Computed values

Crystal, Space group, Method, Result
Mg3ZnNi2In3, P-62m, r2SCAN+rVV10, volume of the conventional unit cell (9 atoms) 154.6 Å³
In2Al3P3Sb2, "Cm, #8", PET-OMAD-S (machine-learned potential), conventional cell volume 511.8 Å³; number of atoms in the cell 20; volume per atom 25.59 Å³